DFT results

Mg3Cd4SnTe8 in R3m | r2SCAN+rVV10 | total spin moment per formula unit: 0.00 μB
NiRh2InB in P4/mmm | DFT-r2SCAN | magnetic moment: 0.00 μB/formula unit
Sr2Fe2O5 in Pbcm | r2SCAN+U | total magnetic moment per formula unit: 0.00 μB
Mn3Pd4In in I4/mmm | BEEF-vdW (remark: not the ground state; doubtful: it relaxed to a cell whose proportions differ from the given one's by over 8%) | net magnetic moment: 13.29 μB per formula unit